First-principles data

r2SCAN+rVV10 gives monoclinic Rh$_{2}$TeSeBr$_{2}$ (Cm, #8) an electron effective mass parallel to the layers of 0.39 m_e, an electron density-of-states effective mass of 0.84 m_e, an effective conduction band density of states (300 K) of 1.9e+19 per cm³, an energy distance from the lowest conduction band to the next of 0.41 eV, a hole effective mass of 1.4 m_e and an effective hole mass in the layer plane of 1.6 m_e.